First-principles data

- Be3(AsO4)2 (space group C2/c, no. 15): r²SCAN shifted to the HSE06 gap 589 nm index of refraction with vibration direction approximately normal to (100) 1.68, refractive index n_b at 589 nm 1.69, principal index of refraction at λ = 589 nm with vibration direction 5° from c 1.72
- Nd5Co2O12 (space group P1, no. 1): r²SCAN+U shifted to the HSE06 gap refractive index at 589 nm in a direction 9° from the a axis 2.38, principal index of refraction at λ = 589 nm with vibration direction 11° from c 2.67, refractive index at 589 nm in a direction 32° from the b axis 3.28
- LaCuNb2O7Cl (space group Pbam): r²SCAN shifted to the HSE06 gap refractive index at 589 nm for light polarized along a 2.11, refractive index n_b at 589 nm 2.18, n (E ∥ c, λ = 589 nm) 2.20
- LaPr2SmO4Se3 (space group Amm2, no. 38): r²SCAN shifted to the HSE06 gap refractive index at 589 nm for light polarized along a 4.03, refractive index n_b at 589 nm 2.40, n (E ∥ c, λ = 589 nm) 2.30
- Sr4Rh2HfO9 (space group P321): r²SCAN shifted to the HSE06 gap ordinary refractive index at 589 nm 2.05, n (E ∥ c, λ = 589 nm) 2.27
- Li3YBi2S6 (space group C2/m, no. 12): r²SCAN shifted to the HSE06 gap index of refraction at 589 nm for light polarized perpendicular to the ab-plane 2.92, refractive index at 589 nm for light polarized along a 3.11, refractive index n_b at 589 nm 3.11
- Na9FeMo6O24 (space group R-3, no. 148): r²SCAN+U shifted to the HSE06 gap ordinary refractive index at 589 nm 1.88, n (E ∥ c, λ = 589 nm) 1.87
- AlRhF6 (space group R-3): r²SCAN shifted to the HSE06 gap ordinary refractive index at 589 nm 1.62, n (E ∥ c, λ = 589 nm) 1.64
- CaPbMgCl6 (space group P-31c, no. 163): r²SCAN shifted to the HSE06 gap + spin-orbit coupling ordinary refractive index at 589 nm 1.90, n (E ∥ c, λ = 589 nm) 1.88
- NaUTiO5 (space group C2/c, no. 15): r²SCAN+U shifted to the HSE06 gap refractive index at 589 nm in a direction 17° from the a axis 1.91, refractive index n_b at 589 nm 1.94, principal index of refraction at λ = 589 nm with vibration direction 10° from c 1.96
- Zn4Ta2O9 (space group P-1, no. 2): r²SCAN shifted to the HSE06 gap refractive index at 589 nm in a direction 7° from the b axis 2.05, principal index of refraction at λ = 589 nm with vibration direction 34° from c 2.07, refractive index at 589 nm in a direction 41° from the a axis 2.09
- BaPbCu2F8 (space group I422, no. 97): r²SCAN shifted to the HSE06 gap ordinary refractive index at 589 nm 1.59, n (E ∥ c, λ = 589 nm) 1.61
- PrPmV2O8 (space group I-4m2, no. 119): r²SCAN shifted to the HSE06 gap ordinary refractive index at 589 nm 1.99, n (E ∥ c, λ = 589 nm) 2.17
- TiP2Se6 (space group Fdd2, no. 43): r²SCAN+rVV10 shifted to the HSE06 gap refractive index at 589 nm for light polarized along a 3.15, refractive index n_b at 589 nm 3.46, n (E ∥ c, λ = 589 nm) 3.78
- LaPrCu2O2S2 (space group P4mm): r²SCAN shifted to the HSE06 gap ordinary refractive index at 589 nm 2.67, n (E ∥ c, λ = 589 nm) 2.52
- AuAlS2 (space group Cc, no. 9): r²SCAN shifted to the HSE06 gap refractive index n_b at 589 nm 2.58, principal index of refraction at λ = 589 nm with vibration direction 6° from c 2.64, 589 nm index of refraction with vibration direction approximately normal to (100) 2.68
- Li2UMoO6 (space group P1, no. 1): r²SCAN+U shifted to the HSE06 gap refractive index at 589 nm in a direction 50° from the a axis 2.85, principal index of refraction at λ = 589 nm with vibration direction 18° from c 3.09, refractive index at 589 nm in a direction 20° from the b axis 3.53
- Li2La3CmSb2O12 (space group P1, no. 1): r²SCAN shifted to the HSE06 gap principal index of refraction at λ = 589 nm with vibration direction 13° from c 1.98, refractive index at 589 nm in a direction 6° from the b axis 2.00, refractive index at 589 nm in a direction 13° from the a axis 2.01
- ErCuW2O8 (space group P-1, no. 2): r²SCAN shifted to the HSE06 gap principal index of refraction at λ = 589 nm with vibration direction 8° from c 2.15, 589 nm index of refraction with vibration direction approximately normal to (100) 2.44, refractive index at 589 nm in a direction 28° from the b axis 2.60
- Bi6GaNb3O18 (space group P1, no. 1): r²SCAN shifted to the HSE06 gap principal index of refraction at λ = 589 nm with vibration direction 22° from c 2.36, refractive index at 589 nm in a direction 21° from the b axis 2.40, refractive index at 589 nm in a direction 7° from the a axis 2.43
- CeCu2NpO2S2 (space group P4mm): r²SCAN shifted to the HSE06 gap ordinary refractive index at 589 nm 2.77, n (E ∥ c, λ = 589 nm) 2.60
- MnSb4S7 (space group C2/m, no. 12): r²SCAN+rVV10 shifted to the HSE06 gap principal index of refraction at λ = 589 nm with vibration direction 27° from c 3.89, refractive index at 589 nm in a direction 27° from the b axis 4.18, 589 nm index of refraction with vibration direction approximately normal to (100) 4.37
- Cs4KH3F2 (space group Immm, no. 71): r²SCAN+rVV10 shifted to the HSE06 gap refractive index at 589 nm for light polarized along a 1.68, refractive index n_b at 589 nm 1.68, n (E ∥ c, λ = 589 nm) 1.69
- MnGeO2Br (space group P2_1/m, no. 11): r²SCAN+U+rVV10 shifted to the HSE06 gap principal index of refraction at λ = 589 nm with vibration direction 36° from c 2.72, refractive index n_b at 589 nm 1.21, refractive index at 589 nm in a direction 51° from the a axis 2.15
- Mn2Ga2S5 (space group P-3m1, no. 164): r²SCAN+rVV10 shifted to the HSE06 gap ordinary refractive index at 589 nm 2.68, n (E ∥ c, λ = 589 nm) 2.88
- Ba6Sc2W3O18 (space group R-3m, no. 166): r²SCAN shifted to the HSE06 gap ordinary refractive index at 589 nm 2.20, n (E ∥ c, λ = 589 nm) 2.14
- C26H30N4O9 (space group C2, no. 5): r²SCAN+rVV10 shifted to the HSE06 gap principal index of refraction at λ = 589 nm with vibration direction 31° from c 1.66, refractive index n_b at 589 nm 1.72, refractive index at 589 nm in a direction 42° from the a axis 1.88
- alpha-Al2S3: r²SCAN shifted to the HSE06 gap ordinary refractive index at 589 nm 2.23, n (E ∥ c, λ = 589 nm) 2.27
- In2S3 (space group C2/m, no. 12): r²SCAN shifted to the HSE06 gap index of refraction at 589 nm for light polarized perpendicular to the ab-plane 2.71, refractive index n_b at 589 nm 2.75, refractive index at 589 nm for light polarized along a 2.84; vs experimental value: In2S3 (γ, P-3m1): refractive index 2.84 (300 K, Sb-doped)
- GeB2S4 (space group Cccm): r²SCAN shifted to the HSE06 gap refractive index at 589 nm for light polarized along a 3.04, refractive index n_b at 589 nm 3.25, n (E ∥ c, λ = 589 nm) 3.22
- Rb2ReF6 (space group P-3m1, no. 164): r²SCAN shifted to the HSE06 gap ordinary refractive index at 589 nm 1.55, n (E ∥ c, λ = 589 nm) 1.52
- RbRuCl6 (space group R-3m): r²SCAN+rVV10 shifted to the HSE06 gap ordinary refractive index at 589 nm 3.82, n (E ∥ c, λ = 589 nm) 3.56